Formula  Symmetry  System  Method  Remark  Result
rutile IrO₂  -  +6.75% shear strain between [110] and [001]  PBEsol  -  density of states N(E) averaged over approximately EF ± 0.2 eV 0.486 states/eV per atom; E(ε) − E(0) 16.76 meV/atom; shear stress 7.475 GPa
monoclinic SnGe₂S₄Te₂  Cm, #8  -  r²SCAN+rVV10  -  density of states N(E) averaged over approximately EF ± 0.2 eV 0.181 states/eV per atom
BaRh2Sb  R-3m  (10-10) surface, 6.5 Å film  r2SCAN  doubtful  density of states N(E) averaged over approximately EF ± 0.2 eV 0.875 states/eV per atom
orthorhombic CoFe₅  Amm2, #38  -  r2SCAN  doubtful: it relaxed to a cell whose proportions differ from the given one's by over 8%  density of states N(E) averaged over approximately EF ± 0.2 eV 0.693 states/eV per atom; spin polarisation in the vicinity of the Fermi level -62.17 %; largest on-site spin moment 2.892 μB
tetragonal Fe₂NiPb  P4/mmm, #123  -  r²SCAN+SOC  -  density of states N(E) averaged over approximately EF ± 0.2 eV 0.684 states/eV per atom; largest on-site spin moment 2.928 μB; max. abs. orbital moment on a single atom 0.050 μB
tetragonal Zr₂O  P4₂/mnm, #136  -  r2SCAN  -  density of states N(E) averaged over approximately EF ± 0.2 eV 0.460 states/eV per atom
tetragonal Ti₂MnPt₂CuAl₂  P-4m2, #115  -  rev-vdW-DF2  -  density of states N(E) averaged over approximately EF ± 0.2 eV 0.485 states/eV per atom
TiP-type ZrAs  P6₃/mmc, #194  -  rev-vdW-DF2  -  density of states N(E) averaged over approximately EF ± 0.2 eV 0.321 states/eV per atom
tetragonal Ta₂W₂Cu  I4/mmm, #139  -  PBEsol  -  density of states N(E) averaged over approximately EF ± 0.2 eV 0.619 states/eV per atom; G_VRH 86.41 GPa; Hill Young's modulus EH 232.0 GPa; stiffness matrix element C11 349.4 GPa; stiffness matrix element C12 212.7 GPa; stiffness matrix element C13 196.1 GPa
hexagonal Hf₆CuAs₂  P-62m, #189  -  v2-sregTM  -  density of states N(E) averaged over approximately EF ± 0.2 eV 0.694 states/eV per atom
tetragonal MoIrGeSi  P4mm, #99  -  r2SCAN  -  density of states N(E) averaged over approximately EF ± 0.2 eV 0.545 states/eV per atom; average vF 5.111 10⁵ m/s; direction-averaged Drude plasma frequency 6.290 eV; basal-plane Drude plasma energy ħω_p 6.569 eV; ωp ∥ c 5.692 eV; ρ × λ (directional average) 8.254 10⁻¹⁶ Ω m²
rhombohedral Hf₂Mn₃Fe  R-3m, #166  -  PBEsol  doubtful: the average over energy may be far from the value at the Fermi level itself, and can even change the other way  density of states N(E) averaged over approximately EF ± 0.2 eV 0.934 states/eV per atom
tetragonal HfV₄Mo₃  P4/mmm, #123  -  HSE06  -  density of states N(E) averaged over approximately EF ± 0.2 eV 0.923 states/eV per atom
rhombohedral CrP₂Se₆  R3, #146  +3% biaxial strain in the (0001) plane  LDA  -  density of states N(E) averaged over approximately EF ± 0.2 eV 0.525 states/eV per atom; spin polarisation in the vicinity of the Fermi level 89.53 %; largest on-site spin moment 2.481 μB
orthorhombic Al₃Se₂S  Immm, #71  -  PBEsol  -  density of states N(E) averaged over approximately EF ± 0.2 eV 0.411 states/eV per atom
Ru2BiO6  P-31m  +3% biaxial strain in the (0001) plane  PBEsol  doubtful: the average over energy may be far from the value at the Fermi level itself, and can even change the other way  density of states N(E) averaged over approximately EF ± 0.2 eV 0.733 states/eV per atom
Sr2Ag3In  Cm  -  r2SCAN  -  density of states N(E) averaged over approximately EF ± 0.2 eV 0.569 states/eV per atom; direction-averaged Drude plasma frequency 3.312 eV; ρ × λ (directional average) 20.80 10⁻¹⁶ Ω m²
TiFe4Zn  F-43m  +0.8% biaxial strain in the (110) plane  mBEEF  doubtful  density of states N(E) averaged over approximately EF ± 0.2 eV 0.600 states/eV per atom; spin polarisation in the vicinity of the Fermi level -24.26 %; largest on-site spin moment 2.021 μB
HfTiNbN3  I4mm  at 4.5 GPa  LAK  -  density of states N(E) averaged over approximately EF ± 0.2 eV 0.307 states/eV per atom
LaCuIn₂  -  slab cut parallel to the (001) plane, about 11 Å thick (on the ordered crystal's own axes), with Cd for the outermost In  r2SCAN  -  density of states N(E) averaged over approximately EF ± 0.2 eV 0.659 states/eV per atom
Ba2ZnIn3  Cm  on the lattice of Ba2MgIn3  r²SCAN+SOC  -  density of states N(E) averaged over approximately EF ± 0.2 eV 0.461 states/eV per atom
hexagonal AlZr₃  P-6m2, #187  -  HISS+SOC  -  density of states N(E) averaged over approximately EF ± 0.2 eV 0.627 states/eV per atom; average vF 4.392 10⁵ m/s
ThPb  Pm-3m  -  PBEsol  -  density of states N(E) averaged over approximately EF ± 0.2 eV 1.671 states/eV per atom; E − E(P4/mmm) 102.6 meV/atom
trigonal Ta₄Nb₅  P-3m1, #164  on the lattice of Ta4W5  r2SCAN  -  density of states N(E) averaged over approximately EF ± 0.2 eV 1.194 states/eV per atom